First-principles data

Y4ScZn [P4/mmm] was studied in DFT-r2SCAN, where its maximum local spin magnetic moment μ_spin within a sphere equals 0.71 μB. Within DFT-HSE06, triclinic Ba2TiNb2WO12 [P1] is found to have a theoretical electronic band gap of 3.9 eV. Li3(NH)(NH2) [Pm] was studied in DFT-r2SCAN, where its volume per atom equals 8 A^3/atom. Ba2Zn3In5 [Ibam] was studied in DFT-r2SCAN, where its principal component of the electric field gradient at the barium site equals 3.83 ×10²¹ V/m², its EFG asymmetry (Ba) equals 0.05, its magnitude of CQ(Ba) equals 21.9 MHz and its frequency of the uppermost Ba NQR line equals 10.9 MHz. Within r²SCAN+rVV10, monoclinic Ba6Ge2Br3Cl [C2/m] is found to have a principal component of the electric field gradient at the germanium site of 1.62 ×10²¹ V/m², an EFG asymmetry (Ge) of 0.21, a magnitude of CQ(Ge) of 7.67 MHz, a frequency of the uppermost Ge NQR line of 1.27 MHz, a principal component of the electric field gradient at the chlorine site of -2.26 ×10²¹ V/m² and an EFG asymmetry (Cl) of 0.33. Within DFT-r2SCAN, Ca2Ir4Ga3Al [P-4m2] is found to have a maximum ρλ over the transport axes of 41.2 ×10⁻¹⁶ Ω m². Within HSE06 + spin-orbit coupling, electrons in cubic Zn4OS3 [P-43m] is found to have a Seebeck coefficient (1e+18 cm⁻³ doping, 300 K) of -300 μV/K, a Seebeck coefficient (1e+19 cm⁻³ doping, 300 K) of -126 μV/K and a Seebeck coefficient (1e+20 cm⁻³ doping, 300 K) of -34 μV/K. Within DFT-PBEsol, the tetragonal Ba2Pd(100) surface [I41/amd] is found to have a work function Φ of 2.4 eV. an Ag3PS4 (010) [Pmn21]/Ag2BaS2 (0001) [P-3m1] stack was studied in r²SCAN+rVV10, where its work of separation W_sep equals 0.60 J/m^2, its shortest film–substrate distance equals 2.49 Å and its interfacial dipole shift equals 0.60 eV. Within r²SCAN+rVV10, tetragonal Rb3Pb2Br5Cl2 [I4/mmm] is found to have an in-plane (ab) hole effective mass of 0.21 m0. Sr4Sn3O10 [I4/mmm] was studied in DFT-r2SCAN, where its E_above_hull equals 20 meV atom⁻¹, its cohesion energy equals 5.20 eV atom⁻¹, its calculated density equals 6.06 g/cm3 and its DFT+SOC formation energy equals -2.524 eV atom⁻¹. Within DFT-r2SCAN, Rh3Pd2B2 [C2/m] is found to have a stiffness matrix element C11 of 328 GPa, a stiffness matrix element C12 of 183 GPa, a stiffness matrix element C13 of 166 GPa, a stiffness matrix element C22 of 355 GPa, a stiffness matrix element C23 of 168 GPa and a stiffness matrix element C33 of 262 GPa.